First-principles data

| crystal | symmetry | functional | result |
|---|---|---|---|
| Hf3TiO8 | P2/m | DFT (PBE) | cell volume V (12 atoms) 148.0 Å³ |
| TiMoCo6 | Pmm2 | EAM (force field) | volume of the unit cell 98.97 Å³; number of atoms in the cell 8; volume per atom 12.37 Å³ |
| GaSi3C3N | Pm | r2SCAN meta-GGA | cell volume V 84.18 Å³; number of atoms in the cell 8 |
| Rh3Sn7 | Im-3m | r2SCAN meta-GGA | unit cell volume (40 atoms) 837.2 Å³ |
| Rb2TlGe3F9 | P3c1 | r2SCAN meta-GGA | unit cell volume 605.1 Å³; number of formula units Z 2; volume per atom 20.17 Å³ |
| Mg2ZrTiO6 | I4/m | DFT (PBEsol) | unit cell volume 226.3 Å³; number of formula units Z 2 |
| Ac2Se | P4/nmm | DFT (PBE) | volume of the conventional unit cell (6 atoms) 228.8 Å³; volume per atom 38.13 Å³ |
| Ti3Ag3S8 | R-3m | PET-MAD-S 1.6 (machine-learned potential) | volume of the conventional unit cell (hexagonal axes, Z = 3) 840.7 Å³ |
| Pt5Rh2Al7 | Cmmm | PET-OMat-S (machine-learned potential) | volume of the conventional unit cell 402.0 Å³; number of atoms in the cell 28; volume per atom 14.36 Å³ |
| Ga5BP4Sb2 | P3m1 | PET-OMAD-S (machine-learned potential) | volume of the unit cell 252.4 Å³; number of formula units Z 1 |
| Ba2Sn3O8 | C2/m | SevenNet-l3i5 (machine-learned potential) | conventional cell volume (Z = 2) 439.0 Å³ |
| Li2GeO3 | Cmc21 | r2SCAN meta-GGA | volume of the conventional unit cell (Z = 4) 253.4 Å³; volume per atom 10.56 Å³ |
| PbHf2O2 | I4/mmm | r2SCAN meta-GGA | volume of the unit cell 158.3 Å³; number of atoms in the cell 10; volume per atom 15.83 Å³ |
| HfZrNb2Se6Te2 | Pm | r²SCAN+rVV10 | unit cell volume (12 atoms) 297.2 Å³; volume per atom 24.77 Å³ |
| BeNiHfS4 | Pnma | r²SCAN+rVV10 | volume of the unit cell (28 atoms) 493.1 Å³ |
| simple cubic Ge | - | PET-OMat-S (machine-learned potential) | unit cell volume 19.74 Å³; number of atoms in the cell 1 |
| Ba3AlO | Pm-3m | DFT-LDA | unit-cell volume (5 atoms) 151.1 Å³; volume per atom 30.21 Å³ |
| Ba2In13BiTe2 | Cmcm | r²SCAN+rVV10 | unit-cell volume 2187 Å³; number of formula units Z 4 |
| CdHg3Se3S | R3m | Stillinger-Weber (force field) | unit cell volume (hexagonal axes) 654.1 Å³; number of formula units Z 3 |
| V4PtGa3 | P-4m2 | r2SCAN meta-GGA | volume of the conventional unit cell 114.1 Å³; number of atoms in the cell 8 |
| NaCu4Te4 | P-6m2 | r2SCAN meta-GGA | cell volume V (9 atoms) 221.8 Å³ |
| γ-CuBr | F-43m | PBE0 | unit cell volume 187.7 Å³; number of atoms in the cell 8; volume per atom 23.46 Å³ |
| InGaPAs | R3m | GFN1-xTB (tight binding) | volume of the conventional unit cell (hexagonal axes) 293.1 Å³; number of formula units Z 3; volume per atom 24.43 Å³ |
| Zr3Ni4Ge4 | Immm | r2SCAN meta-GGA | unit cell volume 329.3 Å³; number of atoms in the cell 22 |